DFT results

formula & space group & theory & remark & computed offset of the absorption onset above the band gap [eV] & photon energy hν at the 10 per micron onset of direct absorption [eV] & linear absorption coefficient (direct transitions, 589 nm) [per μm] & limiting efficiency of a 0.5-micrometre-thick solar cell based on the direct absorption spectrum [%] \\
\hline
La6Al2SiSe14 & P3 & r²SCAN+rVV10 shifted to the HSE06 gap & - & 0.40 & 3.31 & 0.00 & 6.5 \\
orthorhombic Mg1 Mn2 S4 & #74 & r²SCAN shifted to the HSE06 gap & - & 0.42 & 1.58 & 8.2 & 16.8 \\
monoclinic Ag2 As1 S2 & #7 & r²SCAN shifted to the HSE06 gap & - & 0.44 & 2.55 & 4.1 & 21.9 \\
orthorhombic Ir1 O7 Pr3 & #63 & r²SCAN shifted to the HSE06 gap & 4f levels left out & 0.02 & 2.27 & 1.5 & 29.9 \\